Simulation summary

r²SCAN+rVV10 predicts that Ba3Mo2O7 in I4/mmm has a volume of the conventional unit cell (Z = 2) of 351.8 Å³.
DFT (PBEsol) gives TiPt2In in Fm-3m, No. 225 a cell volume (16 atoms) of 262.2 Å³ and a volume per atom of 16.39 Å³.